1. Sr3IrO6 [R-3], at 600 K: r2SCAN meta-GGA median free path (heat carriers) 31 nm, median speed (heat carriers) 2.5 km/s, median lifetime (heat carriers) 12 ps
2. trigonal NiMgCaF₆ [P3̄1c]: r2SCAN+U rms displacement along one axis at 0 K (Ca) 0.048 Å, rms displacement along one axis at 0 K (Mg) 0.051 Å, rms displacement along one axis at 0 K (Ni) 0.041 Å, rms displacement along one axis at 0 K (F) 0.062 Å
3. orthorhombic TaLu₂YO₇ [Cmcm]: HSE06+BSE (remark: doubtful) binding energy of the lowest direct exciton 0.658 eV, refractive index at 589 nm with excitons 2.083
4. TlCO2H [Pnna], (001) surface, 5.8 Å film: r2SCAN+SOC (remark: doubtful: it includes the strain energy of another functional's geometry) surface energy 0.22 J/m2
5. cubic Hf3N4 [I-43d], holes: r2SCAN+SOC highest power factor over relaxation time (with a coefficient of at least 100 microvolt per K, 600 K) 22 ×10¹⁰ W/(m K² s)
6. R-3m Cs2O(10-14) on P-1 Nb2Se9(001): r2SCAN+rVV10 work of separation 0.411 J/m², shortest distance across 3.60 Å, interface dipole -3.53 eV
7. In3Te2 [P-3m1]: r2SCAN meta-GGA energy of formation -0.24 eV/atom
8. AgInTe₂ (001) grown on AgI (100), fit 2: r2SCAN+rVV10 work of separation 0.94 J/m², shortest distance across 2.71 Å, interface dipole -0.39 eV
9. orthorhombic Ni₂La₃Ge₂ [Pbcm], spin polarisation off: r2SCAN meta-GGA volume 22.0 Å³/atom
10. P42/mnm RuO2(100) on Pna21 CdP2(100): r2SCAN+rVV10 shortest distance across 1.60 Å, interface dipole 1.58 eV
11. monoclinic Sn₂PbCl₆ [P2₁/c]: r2SCAN+rVV10 electrons per atom (filled shells, Pb 6s) 2.0, band centre from the valence band top (filled shells, Pb 6s) -6.50 eV, electrons per atom (filled shells, Pb 6p) 1.2, electrons per atom (filled shells, Sn 5s) 1.9, band centre from the valence band top (filled shells, Sn 5s) -4.16 eV, electrons per atom (filled shells, Sn 5p) 1.4
12. cubic CuBaGe [P2₁3]: r2SCAN meta-GGA states at the Fermi level 0.40 per eV per atom
13. orthorhombic Ga₅Ir₂Ba [Immm]: r2SCAN meta-GGA elastic constant (C11) 123 GPa, elastic constant (C12) 46.9 GPa, elastic constant (C13) -0.8 GPa, elastic constant (C22) 120 GPa, elastic constant (C23) 24.1 GPa, elastic constant (C33) 66.6 GPa
14. Zr3Ir2PdAl3 [P-62m]: r2SCAN meta-GGA states at Fermi level with spin-orbit coupling 0.44 per eV per atom
15. marcasite-type OsP2 [Pnnm]: r2SCAN+D4 theoretical band gap 0.91 eV; vs measured: band gap 1.2 eV (C18)
16. monoclinic BiAgCa₂Se₄ [P2/m]: r2SCAN+rVV10 distance to the next valence band 0.10 eV
17. orthorhombic PdTl₂Se₂ [Pbam]: r2SCAN+SOC (remark: The undoped crystal's own electrons and holes change the coefficient by 10 μV/K or more up to 10²⁰ per cm³ at 300 K, up to 10²⁰ at 600 K and up to 10²¹ at 900 K, and the second set's often at heavier doping and lower temperature too. Those values, of which some even have their sign reversed, hang on the overlap, and on giving electrons and holes the same relaxation time. r2SCAN can close a real gap. HSE06 gives these bands a gap of 0.11 eV) undoped Seebeck coefficient (c, 300 K) -79 μV/K, undoped Seebeck coefficient (c, 600 K) -106 μV/K, undoped Seebeck coefficient (c, 900 K) -94 μV/K
18. cubic Ir₄YSr [F4̄3m]: r2SCAN meta-GGA elastic constant (C11) 255 GPa, elastic constant (C12) 152 GPa, elastic constant (C44) 73.2 GPa
19. tetragonal GaZn₄Ag₃Sr₂ [P4̄m2]: r2SCAN meta-GGA bulk modulus 58 GPa
20. tetragonal Fe₂Ti₃Mg₂ (001) [I4/mmm]: r2SCAN meta-GGA work function 3.44 eV
21. triclinic Fe₂Co₂CaBaO₇ [P1]: r2SCAN+U energy above hull 15 meV/atom, density 4.77 g/cm³
22. P-3m1 Ti2O(01-11) on Pnma CaTiO3(001): r2SCAN+rVV10 shortest distance across 1.99 Å, interface dipole 0.07 eV
23. monoclinic CrFeY₂O₆ [P2₁/c]: r2SCAN+U and HSE06 static permittivity 20.0
24. tetragonal Pt₄MgCa₂Si₃ [P4̄m2]: r2SCAN meta-GGA unscreened plasma energy of free electrons 4.45 eV, least unscreened plasma energy over polarisations 3.34 eV, lowest plasmon 16.82 eV, plasmonic quality −ε1/ε2 at 633 nm 0.73, sunlight absorbed by an opaque piece 37 %, daylight through a 10 nm film 39 %
25. Li4Ni5O10 [P-1]: r2SCAN+U energy above hull 17 meV/atom, density 4.81 g/cm³
26. orthorhombic MoYO₃ [Pnma], absolute temperature 300 K: r2SCAN+U lattice thermal conductivity within one 100 nm grain (a) 1.9 W/(m K), lattice thermal conductivity within one 100 nm grain (b) 1.8 W/(m K), lattice thermal conductivity within one 100 nm grain (c) 1.6 W/(m K)
27. tetragonal BaKI₂Br [P4/mmm], at 1.5 GPa: PET-OMat-S (machine-learned potential) volume 52.5 Å³/atom
28. Ti3ReAu2 [P4/mmm]: HSE06 hybrid DFT net moment 0.13 μB/atom
29. orthorhombic Ni₁₂LaB₆ [Cmc2₁]: r2SCAN meta-GGA states at the Fermi level per eV per atom of its element (La 5d) 0.42, states at the Fermi level per eV per atom of its element (La 4f) 0.049, states at the Fermi level per eV per atom of its element (Ni 3d) 0.45, states at the Fermi level per eV per atom of its element (B 2p) 0.24
30. triclinic C₂₈H₃₆S₂ [P1̄]: r2SCAN+rVV10 mean Bader basin volume (C) 9.3 Å³, mean Bader basin volume (H) 6.6 Å³, mean Bader basin volume (S) 26.2 Å³
31. MgNH [P6/m], Nd on Mg's site, site 6j at 0.07 0.43 0, in equilibrium with the phases into which the crystal would decompose: r2SCAN with HSE06 band edges formation energy with Fermi level at valence band top (charge +1) -1.48 eV
32. monoclinic Ni₅Pd₂Co₅ [C2/m]: PET-OMat-S (machine-learned potential) volume 11.6 Å³/atom